Computed values

SnZnRh (#129)
functional: r²SCAN
450 nm reflectance: 39 %
550 nm reflectance: 32 %
633 nm reflectance: 45 %
650 nm reflectance: 50 %